Computed values

Compound & Symmetry & System & Method & Remark & Result \\
\hline
monoclinic VAgBaS₄ & P2₁/m & CB electrons & r2SCAN + spin-orbit coupling & The undoped crystal's own electrons and holes change the coefficient by 10 μV/K or more up to 10¹⁸ per cm³ at 900 K, and the second set's often at heavier doping and lower temperature too. Those values hang on the gap, and on giving electrons and holes the same relaxation time. r2SCAN usually makes a gap too narrow & Seebeck coefficient at 600 K (doping 1e+18 per cm³) -686 μV/K; Seebeck coefficient at 600 K (doping 1e+19 per cm³) -488 μV/K; Seebeck coefficient at 600 K (doping 1e+20 per cm³) -295 μV/K; Seebeck coefficient at 600 K (doping 1e+21 per cm³) -131 μV/K \\
monoclinic Zn₄O₉As₂ & P2₁/c & - & r2SCANh & - & computed band gap 3.5 eV \\
Pd4Pt2Sn & C2/m & - & r2SCAN & - & elastic constant (C11) 291 GPa; elastic constant (C12) 176 GPa; elastic constant (C13) 143 GPa; elastic constant (C22) 240 GPa; elastic constant (C23) 177 GPa; elastic constant (C33) 270 GPa \\
MgNiTi2O6 & R3 & - & r2SCAN+U & - & rms displacement at 298 K (O, c) 0.072 Å; rms displacement at 298 K (O, perpendicular to c) 0.068 Å \\
La2RhGa4Sn2 & I4/mmm & - & r2SCAN & - & mean interband ε2 from 800 to 2500 nm 34 \\
tetragonal In₃Ca₄Ge & P4/mmm & - & r2SCAN & - & permittivity at 633 nm (ε1) -11; permittivity at 633 nm (ε2) 10 \\
VO2Te & C2/m & - & r2SCAN+U+rVV10 & - & states at the Fermi level per eV per atom of its element (V 3d) 0.28; states at the Fermi level per eV per atom of its element (O 2p) 0.031; states at the Fermi level per eV per atom of its element (Te 5s) 0.028; states at the Fermi level per eV per atom of its element (Te 5p) 0.79 \\
orthorhombic MoZnTeO₆ & P2₁2₁2 & CB electrons & r2SCAN + spin-orbit coupling & - & Seebeck coefficient at 900 K (doping 1e+18 per cm³) -783 μV/K; Seebeck coefficient at 900 K (doping 1e+19 per cm³) -585 μV/K; Seebeck coefficient at 900 K (doping 1e+20 per cm³) -387 μV/K; Seebeck coefficient at 900 K (doping 1e+21 per cm³) -194 μV/K \\
orthorhombic Pd₆FeMn₂ & Fmmm & +3% shear strain between [100] and [010] & PBEsol & not the ground state & net magnetic moment 1.4 μB/atom \\
TaNb5Ru6 & Immm & - & r2SCAN & metallic, and in good metals electrons carry most of the heat & bulk over shear modulus 2.83; longitudinal sound speed 5.79 km/s; transverse sound speed 2.84 km/s; mean sound speed 3.19 km/s; Debye temperature 378 K; minimum lattice thermal conductivity 1.0 W/(m K) \\
KTlZnF6 & P-31c & - & r2SCAN & - & electron density of states mass 0.87 m_e; effective density of conduction states at 300 K 2e+19 per cm³; distance to the next conduction band 0.27 eV; hole mass 23 m_e; hole density of states mass 23 m_e; effective density of valence states at 300 K 2.7e+21 per cm³ \\
V2PdPt & P4/mmm & - & r2SCAN & - & bulk modulus 189 GPa \\
Ta2AlC & R-3m & - & r2SCAN & - & formation energy -0.6 eV/atom \\
hexagonal VU₃Sb₅ & P6₃/mcm & - & r2SCAN & - & site moments (U) 2.48 μB; site moments (V) 2.24 μB \\
monoclinic HSbS₂ & C2/m & +0.8% biaxial strain in the (010) plane & rVV10 & - & volume 22 Å³/atom \\
tetragonal Fe₃MnSi₈ & P4/mmm & (001) slab, Si-terminated, with Fe, Si, Si and Mn beneath & r2SCAN & - & work function 5.6 eV \\
SrCuAs(0001)/Sr₄As₂O(101) stack, fit 2 & - & - & r2SCAN+rVV10 with HSE06 band edges & - & valence offset (film less substrate) 1.22 eV; conduction offset (film less substrate) -0.00104 eV \\
V10CuAg & C2/m & - & r2SCAN & - & formation energy 0.1 eV/atom \\
RhNi4Cu4 & I4/mmm & - & PBEsol+DMFT & - & largest lasting moment of a d shell in the paramagnet 0.286 μB; largest instantaneous moment of a d shell 1.172 μB; mass enhancement of the quasiparticles 1.871 \\
hexagonal TiMgB₄ & P6/mmm & - & r2SCAN & - & unscreened plasma energy of free electrons 4.49 eV; least unscreened plasma energy over polarisations 4.29 eV; lowest plasmon 20.59 eV; sunlight absorbed by an opaque piece 51 %; daylight through a 10 nm film 37 %; width of hyperbolic range 0.00 eV \\
KIn(SeO4)2 & R-3 & - & r2SCAN shifted to the HSE06 gap & - & refractive index at 589 nm (across c) 1.72; refractive index at 589 nm (along c) 1.73 \\
orthorhombic PdHfSi & Pnma & - & r2SCAN & - & states at the Fermi level 0.058 per eV per atom \\
tetragonal Hg₂Ag₂BaO₄ & P4/nbm & - & r2SCAN & - & mean phonon frequency (Ag) 100 cm-1; mean phonon frequency (Ba) 87 cm-1; mean phonon frequency (Hg) 94 cm-1; mean phonon frequency (O) 375 cm-1 \\
NaGaF4 & Pbcn & - & r2SCAN shifted to the HSE06 gap & - & refractive index at long wavelengths 1.40; electronic permittivity 1.96; refractive index at 589 nm 1.41; birefringence at long wavelengths 0.013; birefringence at 589 nm 0.013; Abbe number 100 \\
tetragonal Sn₂NiFeNb₂ & I-42d & - & r2SCAN & - & formation energy -0.2 eV/atom \\
hexagonal PtCo₃LaC & P6/mmm & - & PBE & - & largest spin moment on one atom 0.290 μB \\
monoclinic Mo₂BaLi₂O₈ & C2/c & temperature: 300 & HSE06 & - & lattice thermal conductivity along c at 300 K by the Boltzmann equation in HSE06 2.07 W/(m K) \\
Sr5La5CuNi4O20 & P1 & - & r2SCAN+U & - & nearest neighbours (Ni–O) 1.87 Å; nearest neighbours (Cu–O) 1.92 Å; nearest neighbours (La–O) 2.38 Å; nearest neighbours (Sr–O) 2.45 Å \\
2H-MoS₂ & P6₃/mmc & Va_Mo-P_S & HSE06 & P_S–v_Mo(-1) can rearrange into a lower defect; P_S–v_Mo can rearrange into a lower defect; another spin is within 0.1 eV & net spin moment (charge -1) 0 μB \\
tetragonal NbHfC₂ & P4/mmm & - & r2SCAN & - & elastic constant (C11) 545 GPa; elastic constant (C12) 164 GPa; elastic constant (C13) 120 GPa; elastic constant (C33) 610 GPa; elastic constant (C44) 191 GPa; elastic constant (C66) 237 GPa \\
monoclinic HfK₂Te₃ & C2/m & - & HSE06 & - & computed band gap 2.0 eV \\
BaNbO₃(111) on a Ti(0001) substrate & - & - & r2SCAN+rVV10 & - & work of separation 2.91 J/m²; shortest distance across 2.07 Å; contact potential -0.626 eV \\